MgTa2Se4 in Pnnm by SOGGA => unit cell volume 277.4 Å³, number of atoms in the cell 14
NbS4Y in I41/a by PBEsol => unit cell volume 528.3 Å³, number of formula units Z 4, volume per atom 22.01 Å³
FeNi3 in I4/mmm by LDA => unit cell volume 81.72 Å³, number of atoms in the cell 8
CaZn4O5 in I-4 by HSE06 => unit cell volume (Z = 2) 256.8 Å³, volume per atom 12.84 Å³
LiO8W2Yb in P2/c by r2SCAN+D3 => unit cell volume 282.7 Å³, number of formula units Z 2
MgO3Sn in R32 by PBEsol => unit cell volume (hexagonal axes, Z = 6) 339.4 Å³, volume per atom 11.31 Å³
CGe3Sn8 in P3m1 by PET-OMat-S (machine-learned potential) => unit cell volume (12 atoms) 359.2 Å³
rocksalt SeSr by PBEsol => unit cell volume 237.9 Å³, number of atoms in the cell 8
Ag4AuSr in P-6m2 by PBE => unit cell volume (6 atoms) 133.0 Å³
AlGa3O6 in R-3 by r2SCAN => unit cell volume (hexagonal axes) 561.0 Å³, number of formula units Z 6
Hf2YZr in Pmm2 by r2SCAN => unit cell volume 98.32 Å³, number of formula units Z 1, volume per atom 24.58 Å³
tetragonal O3PbTi by SCAN (remark: doubtful: it relaxed to a cell whose proportions differ from the given one's by over 8%) => unit cell volume (Z = 1) 63.75 Å³, volume per atom 12.75 Å³